DFT results

hexagonal HfBeSi (No. 194)
functional: r2SCAN
conventional cell volume: 84.00 Å³
number of atoms in the cell: 6
volume per atom: 14.00 Å³